| crystal | symmetry | theory | result |
|---|---|---|---|
| CsZnSb | P63/mmc | r2SCAN | cell volume V 219.8 Å³; number of atoms in the cell 6 |
| AuGaGdZn2 | No. 119 | HSE06 | unit cell volume 192.1 Å³; number of atoms in the cell 10 |
| Pb4Se3SrTe2 | No. 8 | HSE06 | unit cell volume (20 atoms) 640.0 Å³ |
| AgF3Li2 | No. 164 | AM05 | unit-cell volume 61.52 Å³; number of formula units Z 1 |
| ZrGa2-type Al2Ti | - | EAM (force field) | volume of the unit cell 199.3 Å³; number of atoms in the cell 12 |
| SiTeTi | No. 129 | PBEsol | unit cell volume (Z = 2) 110.4 Å³ |
| Al5CoNi4 | No. 123 | r2SCAN | unit cell volume 116.4 Å³; number of atoms in the cell 10 |
| Ag2AuIrLu4 | No. 166 | PET-OMAD-S (machine-learned potential) | volume of the conventional unit cell (hexagonal axes) 492.4 Å³; number of formula units Z 3 |
| antiperovskite MgCo3C | Pm-3m | MACE-MPA-0 (machine-learned potential) | conventional cell volume (5 atoms) 53.62 Å³; volume per atom 10.72 Å³ |
| hcp V | - | r2SCAN | volume of the conventional unit cell 27.36 Å³; number of atoms in the cell 2 |
| Se6TiZr | No. 2 | HSE06+D3(BJ) | unit cell volume 340.7 Å³; number of atoms in the cell 16 |
| TaCoGe | Pnma | PET-OMat-S (machine-learned potential) | cell volume (Z = 4) 169.3 Å³ |
| BCoV | No. 62 | r2SCAN | volume of the unit cell (12 atoms) 112.0 Å³ |
| Fe3CoAl4 | P4/mmm | SevenNet-l3i5 (machine-learned potential) | unit cell volume (8 atoms) 94.40 Å³ |
| Al6Hf2Y | No. 191 | PBEsol | unit cell volume (Z = 1) 163.5 Å³ |
| Zn3O2 | P-4m2 | r2SCAN | volume of the unit cell 987.2 Å³; number of formula units Z 16 |